Ag₂CdSiSe₄ (space group I4̄2m, tetragonal), p-type conduction / r²SCAN+SOC (remark: The undoped crystal's own electrons and holes change the coefficient by 10 μV/K or more up to 10¹⁹ per cm³ at 900 K, and the second set's often at heavier doping and lower temperature too. Those values hang on the gap, and on giving electrons and holes the same relaxation time. r2SCAN usually makes a gap too narrow. HSE06 gives these bands a gap of 1.40 eV) / Seebeck coefficient α for a doping density of 1e+18/cm³ at room temperature 590 μV/K / Seebeck coefficient α for a doping density of 1e+19/cm³ at room temperature 392 μV/K / Seebeck coefficient α for a doping density of 1e+20/cm³ at room temperature 199 μV/K / Seebeck coefficient α for a doping density of 1e+21/cm³ at room temperature 63 μV/K
ordered Cd₀.₂Zn₀.₈Te₀.₈Se₀.₂ (space group Imm2, orthorhombic), electrons as charge carriers / r²SCAN+SOC / Seebeck coefficient α for a doping density of 1e+18/cm³ at room temperature -217 μV/K / Seebeck coefficient α for a doping density of 1e+19/cm³ at room temperature -74 μV/K / Seebeck coefficient α for a doping density of 1e+20/cm³ at room temperature -24 μV/K